First-principles data

Task: estimate the DFT (PBEsol) result for a Cl<sub>O</sub> center (site 2 of 6) in Cu1 O2 Zn1 in No. 156 (1 of 18 replaced).
Answer: density of states within about 0.4 eV of the Fermi energy 0.625 states/eV per atom

Task: estimate the DFT (PBEsol) result for a Ru<sub>Co</sub> center (next to 3 Co, 4 Fe and 5 Ni) in Co4 Fe3 Ni5 in No. 6 (1 of 8 replaced).
Answer: density of states within about 0.4 eV of the Fermi energy 0.986 states/eV per atom, spin polarisation near the Fermi level -27.82 %, total magnetic moment per cell 32.01 μ_B and highest spin moment of any atom 2.677 μ_B

Task: estimate the DFT (PBE) result for La1 Pb2 Sn1 in No. 123.
Answer: density of states within about 0.4 eV of the Fermi energy 0.619 states/eV per atom, polycrystalline shear modulus in the Voigt-Reuss-Hill approximation 21.77 GPa, Young's modulus (Voigt–Reuss–Hill average) 57.00 GPa, Γ-point frequency of the computational cell's topmost phonon branch 119.7 cm-1, energy relative to the composition-weighted average of LaPb<sub>3</sub> and LaSn<sub>3</sub> in their Pm-3m forms 6.645 meV/atom and Hill-averaged Poisson ratio 0.309

Task: estimate the DFT (PBEsol) result for Al1 B4 Hf1 in No. 47.
Answer: density of states within about 0.4 eV of the Fermi energy 0.138 states/eV per atom, polycrystalline shear modulus in the Voigt-Reuss-Hill approximation 149.6 GPa, Young's modulus (Voigt–Reuss–Hill average) 369.9 GPa, Γ-point frequency of the computational cell's topmost phonon branch 958.8 cm-1, energy relative to the composition-weighted average of HfB<sub>2</sub> and AlB<sub>2</sub> in their P6/mmm forms 81.85 meV/atom and Hill-averaged Poisson ratio 0.236

Task: estimate the r2SCAN+SOC result for CaCd2 in P6/mmm.
Answer: density of states within about 0.4 eV of the Fermi energy 0.532 states/eV per atom

Q: What does r2SCAN meta-GGA give for a neutral Pt vacancy (next to 6 Ga and 7 Pt) in Pt5Ga3 in Cmmm (32-atom cell)?
A: The density of states within about 0.4 eV of the Fermi energy is 0.296 states/eV per atom.

Task: estimate the DFT-LDA result for a v<sub>Si</sub><sup>×</sup> center (site 3 of 4) in C4 Ge1 Si4 Sn1 in No. 156 (simulation box of 30 atoms).
Answer: density of states within about 0.4 eV of the Fermi energy 0.235 states/eV per atom

Q: What does DFT-LDA give for Fe1 Hf1 Si1 in No. 62?
A: The density of states within about 0.4 eV of the Fermi energy is 0.539 states/eV per atom.